Simulation summary

r2SCAN with HSE06 band edges gives an In-on-S antisite in orthorhombic calcium indium sulfide (CaIn2S4) in Cccm, No. 66 (8l site at (0.21, 0.93, 0)) (remark: further charges may be stable) an ε(-/3-) − Ev of 2.98 eV and an Ec − ε(-/3-) of 0.13 eV.

DD-RSH-CAM gives As on Se's site in Ga7Se10 in R32 (site 18f at 0.03 0.47 0.39) (remark: further charges may be stable) an ε(+/-) − Ev of 0.80 eV and an Ec − ε(+/-) of 2.20 eV.

r2SCAN with HSE06 band edges gives F on O's site in SrHfSi3O9 in P-6c2 (site 12l at 0.09 0.39 0.12) an ε(+/-) − Ev of 5.15 eV and an Ec − ε(+/-) of 1.39 eV.

DFT-HSE06 gives a Mg monovacancy in orthorhombic Mg2SnS4 in Pnma, No. 62 (4c site (0.23, 0.25, 0.5)) (remark: further charges may be stable) an ε(4+/2+) − Ev of 0.23 eV, an Ec − ε(4+/2+) of 3.01 eV, an ε(2+/0) − Ev of 0.89 eV, an Ec − ε(2+/0) of 2.35 eV, an ε(0/2-) − Ev of 1.39 eV and an Ec − ε(0/2-) of 1.85 eV.